DFT results

Task: estimate the DFT-r2SCAN result for the (111) surface of BaPdSi [P213] (ending in Ba over Si).
Answer: E<sub>vac</sub> − E<sub>F</sub> 3.11 eV

Q: What does DFT-r2SCAN give for U<sub>3</sub>NaK<sub>4</sub>O<sub>12</sub> [Im-3m, cubic]?
A: The magnetic moment per atom is 0.05 μB/atom.